- HfZr2Sb (space group I-4): r2SCAN atomic volume 22.9 A^3/atom
- FeRhAu2 (space group P4mm): r2SCAN atomic volume 15.5 A^3/atom